Simulation summary

| Crystal | Space group | Functional | Hole mass in the heaviest direction [m_e] | Hole density of states mass [m_e] | Effective density of valence states at 300 K [per cm³] |
|---|---|---|---|---|---|
| GaBa₃O₅ | No. 140 | HSE | 3.2 | 2.2 | 8.1e+19 |
| 2H-TaSe2 | P63/mmc | HSE | 3.5 | 4.7 | 2.6e+20 |